{"formula": "Zr₃Pd₂Zn", "sg": "P4mm", "xc": "DFT (r2SCAN)", "number of electrons outside the atoms per formula unit": 0.24}
{"formula": "Sc12Ni6Al", "sg": "Im-3", "xc": "DFT (r2SCAN)", "number of electrons outside the atoms per formula unit": 0.98}
{"formula": "CaLa", "sg": "P3̄m1", "xc": "DFT (r2SCAN)", "number of electrons outside the atoms per formula unit": 0.31}
{"formula": "La₃AuC", "sg": "C2/m", "xc": "DFT (r2SCAN)", "number of electrons outside the atoms per formula unit": 0.03}
{"formula": "Ba₈Rh₃S", "sg": "R3̄m", "xc": "r2SCAN+rVV10", "number of electrons outside the atoms per formula unit": 0.28}
{"formula": "ScHfAu", "sg": "P4mm", "xc": "DFT (r2SCAN)", "number of electrons outside the atoms per formula unit": 0.08}
{"formula": "ZrV", "sg": "P4/nmm", "xc": "DFT (r2SCAN)", "number of electrons outside the atoms per formula unit": 0.04}